{"formula": "KCdSb", "sg": "P4/nmm", "xc": "AM05", "unit cell volume (6 atoms) [Å³]": 190.5, "volume per atom [Å³]": 31.74}
{"formula": "ZrSi4Ge5", "sg": "I-4m2, #119", "xc": "SevenNet-0 (machine-learned potential)", "cell volume V [Å³]": 461.3, "number of formula units Z": 2}
{"formula": "Al2InGa3AsN5", "sg": "P3, #143", "xc": "GGA-PBEsol", "cell volume V (Z = 1) [Å³]": 157.5}
{"formula": "ZrTaNb4N6", "sg": "P-6m2, #187", "xc": "r²SCAN+SOC", "unit-cell volume (12 atoms) [Å³]": 130.1}
{"formula": "Ag2Al2Se3S", "sg": "C2, #5", "xc": "r²SCANh", "conventional cell volume (16 atoms) [Å³]": 378.2, "volume per atom [Å³]": 23.64}
{"formula": "HfLi3CuZn", "sg": "R3m, #160", "xc": "N12", "cell volume (hexagonal axes, 18 atoms) [Å³]": 260.6, "volume per atom [Å³]": 14.48}
{"formula": "Nb2CuAl", "sg": "Pmmm, #47", "xc": "r²SCAN", "cell volume V [Å³]": 63.00, "number of formula units Z": 1}
{"formula": "Eu(HF)(BF4)2F", "sg": "P2_1/m, #11", "xc": "r²SCAN", "unit cell volume (Z = 2) [Å³]": 325.4}